Calculated properties

* Lu3RuO7 [Amm2]: r2SCAN meta-GGA distance to the next valence band of its spin 0.00 eV
* Mg3Rh13 [Amm2]: r2SCAN meta-GGA electrons per atom (filled shells, Rh 4d) 8.3, band centre from the Fermi level (filled shells, Rh 4d) -2.88 eV
* ZnMoTeO6 [P2_12_12], Mo_Te center, defect formation energy minimized over growth conditions: r²SCAN+rVV10 with HSE06 band edges (remark: further charges may be stable) formation energy with Fermi level at valence band top (charge +2) -2.42 eV, formation energy with Fermi level at valence band top (charge 0) 2.29 eV, formation energy with Fermi level at valence band top (charge -1) 5.45 eV
* Fe2Rh3Ir4 [C2/m], 193Ir Mössbauer spectrum: r2SCAN meta-GGA mean isomer shift against Ir metal 0.44 mm/s
* CsBeBr3 [Cmc2_1]: HSE06+BSE refractive index at 589 nm with excitons 1.887
* La4Bi2O9 [P1], F on O's site, site 1a at 0.17 0.6 0.58: HSE06 hybrid DFT transition level above valence band (+1/-1) 2.55 eV, transition level below conduction band (+1/-1) 1.06 eV
* LiTl2CrF6 [R-3m], (11-20) surface: r2SCAN meta-GGA surface energy 0.32 J/m²
* RbMnTe2 [I-4m2]: r2SCAN meta-GGA energy of formation -0.75 eV per atom
* Sr2CAs2ClBr [Cm]: HSE06 hybrid DFT lowest optical phonon at the zone centre (negative if imaginary) 33.89 cm⁻¹
* K3Sc2InTe6 [C2/m]: r²SCAN+rVV10 volume 32.6 Å³ per atom
* LiInTe2 [P-3m1], +0.75% strain applied along the [11-20] axis: HSE06 hybrid DFT lattice constant a 4.229 Å, lattice constant c 6.933 Å, density 5.799 g/cm³, mean distance to the nearest neighbour 2.979 Å, shortest distance from Li to its first shell of neighbours 3.011 Å, longest distance from Li to its first shell of neighbours 3.019 Å [experimental value: unstrained LiInTe2 (tetragonal, I-42d): density = 4.87 g/cm³]
* SrCuScS3 [P2_1/m]: r2SCAN meta-GGA energy above hull 16 meV/atom, cohesive energy 4.94 eV/atom, density 3.88 g/cm³